We ran DFT-PBEsol on Zn3SSe2 in P3m1 and found that its unit cell volume (Z = 2) is 255.6 Å³.

When HgAl2Te4 in I-4 is calculated with r²SCAN+rVV10, the unit cell volume is 449.8 Å³ and the number of formula units Z is 2.

When Be1 N4 Sc2 Si1 in P21 is calculated with DFT-r2SCAN, the unit cell volume is 170.4 Å³ and the number of atoms in the cell is 16.

We ran DFT-r2SCAN on wurtzite AgBr in P63mc and found that its unit cell volume (Z = 2) is 122.5 Å³ and its volume per atom is 30.63 Å³.

When Co1 Ni7 in R-3m is calculated with BEEF-vdW, the unit cell volume (hexagonal axes) is 268.1 Å³, the number of formula units Z is 3 and the volume per atom is 11.17 Å³.

We ran DFT (LDA) on vacancy-ordered double perovskite K2SnBr6 in Fm-3m and found that its unit cell volume (Z = 4) is 1076 Å³.

We ran DFT-r2SCAN on Pt5Al in P-62m and found that its unit cell volume (Z = 1) is 90.24 Å³.

When MgCoMnAlO6 in R-3 is calculated with DFT-r2SCAN, the unit cell volume (hexagonal axes) is 535.8 Å³, the number of formula units Z is 6 and the volume per atom is 8.930 Å³.